Calculated properties

CsLiZnSe2 (I-4m2, No. 119) was studied in MACE-MPA-0+D3(BJ) (machine-learned potential), where its conventional cell volume equals 254.5 Å³, its number of atoms in the cell equals 10 and its volume per atom equals 25.45 Å³.
MoMnNi2 (I4/mmm, No. 139) was studied in r²SCAN, where its conventional cell volume (8 atoms) equals 98.00 Å³.
Within DFT-LDA, Ca2GeI6 (R-3m, No. 166) is found to have a conventional cell volume (hexagonal axes, Z = 3) of 965.7 Å³.
Sc2HfN2 (Immm, No. 71) was studied in DFT-LDA, where its conventional cell volume equals 133.3 Å³, its number of atoms in the cell equals 10 and its volume per atom equals 13.33 Å³.
Ti3InN (Pm-3m, No. 221) was studied in PET-OMAD-S (machine-learned potential), where its conventional cell volume equals 71.43 Å³, its number of atoms in the cell equals 5 and its volume per atom equals 14.29 Å³.
PbCrO3 (Imma, No. 74) was studied in r²SCAN+rVV10, where its conventional cell volume equals 226.2 Å³, its number of atoms in the cell equals 20 and its volume per atom equals 11.31 Å³.
In2Ga3As5 (Imm2, No. 44) was studied in SG4, where its conventional cell volume (20 atoms) equals 493.5 Å³.
Bi2Sb2S3Te3 (R-3m, No. 166) was studied in DFT-LDA, where its conventional cell volume (hexagonal axes) equals 829.3 Å³ and its number of atoms in the cell equals 30.
KMoSO (R3m, No. 160) was studied in GGA-PBEsol, where its conventional cell volume (hexagonal axes, Z = 3) equals 183.1 Å³ and its volume per atom equals 15.26 Å³.
Within HSE, Mg2CdPt3Zn2 (Immm, No. 71) is found to have a conventional cell volume of 251.6 Å³ and a number of formula units Z of 2.
HfTiAu (P4/nmm, No. 129) was studied in GGA-PBEsol, where its conventional cell volume equals 108.8 Å³ and its number of formula units Z equals 2.
Within r²SCAN+rVV10, LiGaSe2 (P2/m, No. 10) is found to have a conventional cell volume (Z = 2) of 188.3 Å³.
LaOs2B2 (I4/mmm, No. 139) was studied in r²SCAN, where its conventional cell volume (10 atoms) equals 164.4 Å³ and its volume per atom equals 16.44 Å³.
Within MACE-MPA-0 (machine-learned potential), In5Ge (Cmmm, No. 65) (remark: doubtful: it relaxed to a cell whose proportions differ from the given one's by over 8%) is found to have a conventional cell volume (Z = 2) of 310.3 Å³.
Within r²SCAN, Zr3Ta3Ir2 (R32) is found to have a conventional cell volume (hexagonal axes, Z = 3) of 438.6 Å³.
In4PN3 (P-43m, No. 215) was studied in r²SCAN, where its conventional cell volume (Z = 1) equals 142.7 Å³.
Within r²SCAN, Sr7Cu16CrO24 (Cm) is found to have a conventional cell volume of 1252 Å³ and a number of atoms in the cell of 96.
Within DFT-LDA, HgGa2Se4 (P-42m) is found to have a conventional cell volume (Z = 1) of 173.0 Å³.
Within GGA-PBEsol, K2NiF4-type Ca2GeO4 is found to have a conventional cell volume (Z = 2) of 162.2 Å³ and a volume per atom of 11.59 Å³.
Na2CuSbS4 (I-42m, No. 121) was studied in GGA-PBEsol, where its conventional cell volume (16 atoms) equals 383.3 Å³.
tetragonal SrSnO3 was studied in SevenNet-0+D3(BJ) (machine-learned potential), where its conventional cell volume equals 269.8 Å³ and its number of atoms in the cell equals 20.
Within PET-OMat-S (machine-learned potential), Cd2HgS2Te (P3m1, No. 156) is found to have a conventional cell volume of 177.8 Å³ and a number of formula units Z of 1.
YGaN2 (P-4m2, No. 115) was studied in AM05, where its conventional cell volume (Z = 1) equals 58.01 Å³ and its volume per atom equals 14.50 Å³.
Within rSCAN, LiRbK2OI2 (I4mm) is found to have a conventional cell volume (14 atoms) of 487.3 Å³.